DFT results

## intermetallic Pd2GaSn3 (space group Pcca, no. 54)
r2SCAN results
unit cell volume: 490.3 Å³
number of atoms in the cell: 24
volume per atom: 20.43 Å³

## Ba3GeO5 (space group P-43m, no. 215)
PBEsol results
cell volume V: 168.6 Å³
number of formula units Z: 1

## LiMnIrO6 (space group P-31m)
r2SCAN results
volume of the unit cell (Z = 2): 187.3 Å³

## AgLi2AsTe4 (space group I-42m, no. 121)
r2SCAN results
conventional cell volume (Z = 2): 485.2 Å³

## intermetallic FeGa3 (space group P42/mnm, no. 136)
MACE-MPA-0 (machine-learned potential) results
conventional cell volume (Z = 4): 253.4 Å³

## Bi2Se2Te (space group Immm)
CHGNet 0.3.0 (machine-learned potential) results
unit cell volume (10 atoms): 351.2 Å³

## tin tungsten oxide Sn2WO5 (space group C2/m, no. 12)
r2SCAN results
volume of the unit cell: 535.0 Å³
number of formula units Z: 4

## potassium sodium calcium chloride KNaCaCl4 (space group Imma, no. 74)
r2SCAN+rVV10 results
volume of the conventional unit cell: 843.9 Å³
number of atoms in the cell: 28

## intermetallic MgTiRhAl (space group F-43m, no. 216)
WC results
conventional cell volume: 240.2 Å³
number of atoms in the cell: 16

## In3GaPAs2Sb (space group Pm, no. 6)
PBEsol results
unit-cell volume: 220.6 Å³
number of atoms in the cell: 8

## BaZn2Al (space group R-3m)
HSE06 results
conventional cell volume (hexagonal axes, Z = 3): 309.7 Å³

## SnGeO4 (space group R-3m)
PBEsol results
volume of the conventional unit cell (hexagonal axes): 886.0 Å³
number of atoms in the cell: 36

## BeC2N3Te (space group C2/m, no. 12)
r2SCAN+rVV10 results
volume of the unit cell (28 atoms): 425.0 Å³

## thorium titanium nitride ThTiN2 (space group Cmcm, no. 63)
r2SCAN results
volume of the conventional unit cell (16 atoms): 237.6 Å³

## Ba2Ag2PAs (space group Amm2)
r2SCAN results
unit cell volume: 324.2 Å³
number of atoms in the cell: 12

## YBiO2I2 (space group P4mm, no. 99)
HSE06+D3 results
cell volume V (Z = 1): 146.4 Å³

## magnesium zinc oxide MgZnO2 (space group I41/amd, no. 141)
MACE-MPA-0 (machine-learned potential) results
unit cell volume (16 atoms): 158.5 Å³

## intermetallic W5Al (space group P4/mmm, no. 123)
r2SCAN results
unit cell volume: 94.08 Å³
number of atoms in the cell: 6

## Ba2TiSnS6 (space group P4mm)
SevenNet-0 (machine-learned potential) results
remark: doubtful: it relaxed to a cell whose proportions differ from the given one's by over 8%
unit cell volume: 268.9 Å³
number of atoms in the cell: 10

## titanium aluminum gallium oxide TiAlGa2O6 (space group R3, no. 146)
MACE-MPA-0 (machine-learned potential) results
volume of the conventional unit cell (hexagonal axes): 296.6 Å³
number of atoms in the cell: 30

## Os3As2P4 (space group P2/m, no. 10)
r2SCAN results
conventional cell volume: 279.5 Å³
number of atoms in the cell: 18

## hexagonal Ag2O (space group P-3m1)
PBE results
conventional cell volume: 44.09 Å³
number of formula units Z: 1

## HfTaNbWC4 (space group Cm, no. 8)
PET-OMat-S (machine-learned potential) results
unit cell volume: 181.6 Å³
number of atoms in the cell: 16
volume per atom: 11.35 Å³

## MgAlInSnO6 (space group R3, no. 146)
LDA results
unit-cell volume (hexagonal axes): 318.6 Å³
number of formula units Z: 3
volume per atom: 10.62 Å³

## intermetallic Sc3Pd5 (space group Cmcm, no. 63)
r2SCAN results
unit cell volume (32 atoms): 540.5 Å³

## intermetallic Zr5Al4 (space group P63/mcm, no. 193)
r2SCAN results
unit-cell volume (Z = 2): 357.4 Å³

## Ba4Se3Br (space group I4/mmm)
r2SCAN+rVV10 results
unit cell volume (Z = 2): 569.4 Å³

## intermetallic La6NbNi (space group Imma, no. 74)
r2SCAN results
volume of the conventional unit cell (64 atoms): 2079 Å³

## TaSbO5 (space group C2/c, no. 15)
r2SCAN+rVV10 results
cell volume V (Z = 4): 338.2 Å³
volume per atom: 12.08 Å³

## hafnium niobium nitride HfNbN (space group P4/nmm, no. 129)
HSE06 results
unit cell volume (Z = 2): 84.14 Å³
volume per atom: 14.02 Å³

## intermetallic MnAl (space group Pm-3m, no. 221)
r2SCAN results
remark: doubtful
volume of the unit cell (2 atoms): 27.90 Å³

## bismuth tin selenide Bi2SnSe4 (space group R-3m, no. 166)
r2SCAN results
conventional cell volume (hexagonal axes): 618.2 Å³
number of atoms in the cell: 21
volume per atom: 29.44 Å³